First-principles data

[DFT-r2SCAN] Ca4Mg3 [R-3, #148]: bulk modulus K = 24 GPa
[DFT-r2SCAN] BaLaMg2In2 [P-3m1]: real part of the relative permittivity at 633 nm = 1.2, optical dielectric constant (imaginary part, 633 nm) = 22
[DFT-r2SCAN] Rb2Pb2S3 [C2/m, #12]: ΔHf = -0.92 eV/atom
[r²SCAN-L] HfCuAl5 [P4/mmm], neutral Hf vacancy, 28-atom cell, from the pure elements (remark: doubtful: it includes the strain energy of another functional's geometry): defect formation energy = 0.90 eV
[DFT-PBEsol] Sr3SSe2 [Immm, #71]: static relative permittivity = 11.7
[DFT-r2SCAN] Zr3Zn2AlN [Fd-3m, #227]: shear modulus = 92 GPa, E-modulus = 226 GPa
[r²SCAN+U] K3FeO3 [C2/m], (11-1) surface, ending in K over K2O: surface energy σ = 0.38 J m-2
[DFT-r2SCAN] PbTiO3 [R-3, #148]: per-atom electron population of the occupied O(2p) states = 4.9, centroid of the occupied O 2p PDOS (E_VBM = 0) = -2.84 eV
[r²SCAN+rVV10] Sr6RhIr [Amm2, #38]: E_exf = 47.3 meV/Å^2, E_exfol/atom = 249 meV per atom, monolayer DOS at EF = 0.60 per eV per atom, electrostatic potential step across the monolayer = 0.01 eV, layer thickness between outermost atomic planes = 4.37 angstrom
[DFT-HSE06] Na2GaMoF8 [Cmmm, #65]: calculated Eg^dir = 4.29 eV
[DFT-r2SCAN] Ho5Au2Sb [I4/mcm, #140]: volume-specific absorption cross-section σ_abs/V of a small sphere in H₂O (400–700 nm) = 24 μm²/μm³, volume-specific absorption cross-section σ_abs/V of a small sphere in H₂O (700–1350 nm) = 6.1 μm²/μm³
[HSE06+SOC] TlBiS2 [R-3m, #166], electrons: Seebeck coefficient S at room temperature and doping concentration 1e+18 cm⁻³ = -232 μV K⁻¹, Seebeck coefficient S at room temperature and doping concentration 1e+19 cm⁻³ = -94 μV K⁻¹, Seebeck coefficient S at room temperature and doping concentration 1e+20 cm⁻³ = -63 μV K⁻¹